Simulation summary

r²SCAN predicts that Ca4MgAg (space group F-43m) has a DOS at EF of 0.93 per eV per atom.

r²SCAN shifted to the HSE06 gap predicts that NaPb2ScO6 (space group R3) has a theoretical offset of the absorption onset above the band gap of 0.07 eV, an energy at which direct absorption first reaches 10 per micrometre of 2.67 eV, a direct-transition absorption coefficient α(589 nm) of 1.3 per μm and an ideal solar cell efficiency η (thickness L = 0.5 μm, direct absorption) of 19.8 %.

r²SCAN shifted to the HSE06 gap + spin-orbit coupling gives PtSnTe (space group P2_13) a n(0) of 5.18, an ε_inf of 26.9, a 589 nm refractive index of 5.33, an energy at which direct absorption first reaches 1 per micrometre of 0.50 eV, a theoretical offset of the absorption onset above the band gap of 0.23 eV and an energy at which direct absorption first reaches 10 per micrometre of 1.10 eV.

MS-PBEl gives a Ge-for-Ir substitution in tetragonal VIr (1 in every 16 substituted) (remark: doubtful: it includes the strain energy of another functional's geometry) a ΔE_sub of 0.25 eV.

mBJ gives Al2InGa2As5 (space group Cm) a hole effective mass (harmonic mean over directions) of 0.263 mₑ.

r²SCAN predicts that Sc4Pd3Au (space group R-3m) has a wavelength at the reflectance minimum of 440 nm and a reflectivity at the dip wavelength of 20 %.

r²SCAN gives Cu2Au2Ge (space group C2/m) an absorptive part of the interband relative permittivity at 3 eV of 12 and an absorptive part of the interband relative permittivity at 5 eV of 6.4.

r²SCAN gives Fe4Rh (space group I4/mmm) a Rh atomic magnetic moment μ(Rh) of 0.97 μ_B.

r²SCAN gives Zr5TiIn6 (space group Immm) a C44 of 82.1 GPa, a C55 of 60.3 GPa and a C66 of 82.3 GPa.

PBEsol gives a (10-10) film of Be2Re (about 11 Å thick, with Zn for the outermost Be) a work function φ of 4.63 eV.

HSE06 predicts that a disordered solid solution of Mg2Ge0.114Si0.886 (space group Fm-3m) has a theoretical band-gap energy of 0.55 eV.

r²SCAN predicts that CuZn2(AsO4)2 (space group P-1) (calculated at 300 K) has a 50% quantile of the κL-weighted phonon frequency distribution of 58 1/cm and a 90% quantile of the κL-weighted phonon frequency distribution of 158 1/cm.

r²SCAN gives (Se4S2)(Se6)2 (space group P-1) a bulk modulus of 9 GPa.

r²SCAN+rVV10 gives K2AcUSe4 (space group P2/m) a formation enthalpy of -1.85 eV/atom.

r²SCAN predicts that PbSnSe2 (space group R-3m) has a mass per unit volume of 7.07 g/cm³, a decomposition energy ΔEd (compound minus competing phases) of 29 meV/atom and an energy of cohesion of 3.32 eV/atom.

r²SCAN+U+rVV10 gives Tl3Co2Cl8 (space group C2/m) a dNN(Co–Cl) of 2.22 Å and a dNN(Tl–Cl) of 3.00 Å.